Q: What does r2SCAN+rVV10 shifted to the HSE06 gap give for Pb2CeCl8 (C2/m)?
A: The calculated onset above band gap is 0.15 eV, the onset of direct absorption at 10 per μm is 2.90 eV, the direct absorption at 589 nm is 0.00 per μm and the efficiency of an ideal solar cell 0.5 μm thick by direct absorption is 10.3 %.

Task: estimate the r2SCAN shifted to the HSE06 gap result for AuO (#14).
Answer: calculated onset above band gap 0.38 eV, onset of direct absorption at 10 per μm 1.60 eV, direct absorption at 589 nm 10 per μm and efficiency of an ideal solar cell 0.5 μm thick by direct absorption 21.2 %

Q: What does r2SCAN+rVV10 shifted to the HSE06 gap give for C9H6EuN3O7 (P-1)?
A: The calculated onset above band gap is 0.00 eV, the onset of direct absorption at 10 per μm is 1.95 eV and the efficiency of an ideal solar cell 0.5 μm thick by direct absorption is 20.2 %.

Q: What does r2SCAN+rVV10 shifted to the HSE06 gap give for Ba$_2$S$_2$Se$_2$Zr (#139)?
A: The calculated onset above band gap is 0.94 eV, the onset of direct absorption at 10 per μm is 2.39 eV, the direct absorption at 589 nm is 1.3 per μm and the efficiency of an ideal solar cell 0.5 μm thick by direct absorption is 15.8 %.